Ag3IrBr8 (space group R-3m) | r2SCAN+rVV10 | λ at the reflectance dip 620 nm | dip reflectance 10 %
BaInIO6 (space group P312), T = 600 K | r²SCAN | phonon thermal conductivity in the a direction inside one 100 nm grain 2.0 W/mK | b-axis lattice thermal conductivity of a single 100 nm grain 2.0 W/mK | lattice thermal conductivity along the c axis within a single 100 nm grain 1.3 W/mK
SrSn (010) [Cmcm] deposited on Sc2O3 (110) [Ia-3] | r2SCAN+rVV10 | shortest distance across the interface 2.44 Å | interface dipole potential step ΔV 0.26 eV
CaMg4Zn2 (space group Cmmm) | r²SCAN (remark: metallic, and in good metals electrons carry most of the heat) | B/G 2.37 | compressional wave velocity 4.81 km s⁻¹ | v_t 2.50 km s⁻¹ | v_m 2.80 km s⁻¹ | T_Debye 296 K | theoretical minimum κ_L 0.69 W/mK
InGaAlAs3 (space group P63mc) | r2SCAN+D4 (remark: doubtful) | average ε_∞ 10.41 | orientationally averaged refractive index in the long-wavelength limit 3.227
KNaGeO3 (space group Pna21), T = 300 K | r²SCAN | frequency at 50% cumulative lattice thermal conductivity for 100 nm grains 57 cm^-1 | frequency at 90% cumulative lattice thermal conductivity for 100 nm grains 358 cm^-1
olivine-type Cd2GeO4 | a fit to the RPA's screening (on r2SCAN's bands) | screening wavenumber 1.38 Å⁻¹
HfTiIr6 (space group P4/mmm) | r²SCAN | net transport spin polarization along the majority-spin direction 0.00 % | lowest Drude plasma frequency in any crystal direction 5.34 eV | highest Drude plasma frequency along any direction 5.69 eV | ρλ product 8.7 10⁻¹⁶ Ω m² | best-axis resistivity scaling figure of merit ρ_0 × λ 8.4 10⁻¹⁶ Ω m² | ρ_0λ along the worst transport axis 9.4 10⁻¹⁶ Ω m²
K2Te2O5 (space group P21/c) | r²SCAN | rigidity modulus 17.4 GPa | Young's modulus of elasticity 44.2 GPa | transverse contraction ratio 0.27 | crystallographic density D_x 4.24 g cm⁻³ | bulk modulus −V(∂P/∂V) 31.7 GPa | A^U 0.29
Na2ZnGeO4 (space group Pc), temperature: 300, mass of: Na, mass: 2.0 | Boltzmann equation in the hybrid HSE06, with Na's mass set to 2 | wave-like tunneling fraction of κ_L at 300 K from the HSE06 Boltzmann transport equation with one element's atomic mass altered 1.87 % | four-phonon scattering fraction for heat-carrying phonons at 300 K (BTE, HSE06, one element's mass changed) 7.6 % | phonon mean free path at 50% cumulative lattice thermal conductivity at 300 K (BTE, HSE06, one element's mass changed) 117.4 nm | κ_lat(300 K) along the a axis from the BTE with HSE06 force constants and mass substitution on one element 12.65 W/mK | κ_ph,b (300 K, HSE06 BTE, modified mass for one atomic species) 10.41 W/mK | κ_lat,c (300 K, BTE, HSE06, mass substitution on one element) 13.04 W/mK
CrPd2Ag (space group P4/mmm), external pressure of 4 GPa | GGA-PBEsol | volume 14 Å³/atom
CrCoNi6 (space group Amm2) | r²SCAN | elastic constant C44 152 GPa | elastic constant C55 149 GPa | elastic constant C66 144 GPa